Simulation summary

| Compound | Symmetry | System | Theory | Remark | Result |
|---|---|---|---|---|---|
| GeSiTe3 | P21/c | - | r2SCAN+rVV10 | - | crystal density 5.15 g/cc; energy above the convex hull of competing phases 59 meV atom⁻¹; cohesive energy 3.30 eV/atom |
| CrCaP2O7 | P-1 | - | r2SCAN+U | - | stiffness matrix element C24 -13.6 GPa; stiffness matrix element C25 21.2 GPa; stiffness matrix element C26 31.1 GPa; stiffness matrix element C34 -7.3 GPa; stiffness matrix element C35 -1.7 GPa; stiffness matrix element C36 -10.2 GPa |
| rock-salt BaO | Fm-3m | - | AFQMC on cohesion (against r2SCAN) | - | cohesive energy correction ΔE_coh from AFQMC -0.09 eV/atom |
| junction between β-AlIn0.25Ga0.75O3 and β-AlGaO3 on a (−201) β-Ga2O3 substrate | - | - | a dielectric-dependent hybrid + SOC | - | conduction band lineup (β-AlGaO3 measured from β-AlIn0.25Ga0.75O3) 0.159 eV; theoretical energy gap of β-AlIn0.25Ga0.75O3 5.75 eV; theoretical energy gap of β-AlGaO3 6.05 eV |
| K2Np2S5 (potassium neptunium sulfide) | Cmce | - | DFT (r2SCAN) | - | saturation magnetisation μ_0M_s 0.31 T; spin polarization at E_F 100 % |
| Ti6Al2C (titanium aluminum carbide) | Fm-3m | - | DFT (r2SCAN) | - | averaged Ti self-IFC 127 N/m; averaged Al self-IFC 107 N/m; averaged C self-IFC 220 N/m |
| BaZnGaF7 (barium zinc gallium fluoride) | P21/c | - | DFT (r2SCAN) | - | formation energy -3.25 eV/atom |
| BiPO4 | P21/m | temperature: 300 K | DFT (r2SCAN) | - | cutoff frequency for 50% of the phonon heat transport 49 1/cm; cutoff frequency for 90% of the phonon heat transport 253 1/cm |
| In2Ir2RhMgY3 | Amm2 | - | DFT (r2SCAN) | - | Im ε_inter at ħω = 3 eV 15; Im ε_inter at ħω = 5 eV 7.1 |
| Tl2MgCl3F | Immm | - | r2SCAN+rVV10 | - | V_zz(F) 6.34 ×10²¹ V/m²; quadrupole asymmetry parameter for fluorine 0.12 |
| SrZnIn | C2/m | - | DFT (r2SCAN) | - | theoretical band gap 0.00 eV |
| TiB(101) on HfS2(0001) | - | - | r2SCAN+rVV10 with HSE06 band edges | this method failed a lab check: a barrier's change between two metals on one substrate | E_c − E_F at the interface 0.24 eV; E_F − E_v at the interface 1.61 eV |
| InAl2N3 (indium aluminum nitride) | Cc | - | DFT (r2SCAN) | - | V_zz(In) 2.72 ×10²¹ V/m²; quadrupole asymmetry parameter for indium 0.60; In quadrupolar coupling constant C_Q (absolute value) 50.8 MHz; highest-frequency In NQR line 8.23 MHz |
| Al2CuIr2NiZr2 | P-4m2 | - | DFT (r2SCAN) | - | theoretical band gap 0.00 eV |
| intermetallic ScMgZnAl | F-43m | - | DFT (r2SCAN) | - | distance between the nearest magnesium and aluminum atoms 2.87 Å; distance between the nearest magnesium and zinc atoms 2.87 Å; distance between the nearest scandium and zinc atoms 2.87 Å |
| BiScS3 | Pnma | - | DFT (r2SCAN) | - | formation energy -1.29 eV/atom |